DFT results

We ran r²SCAN on MgPdSb (P63mc, hexagonal) and found that its cell volume V is 248.5 Å³ and its number of formula units Z is 4.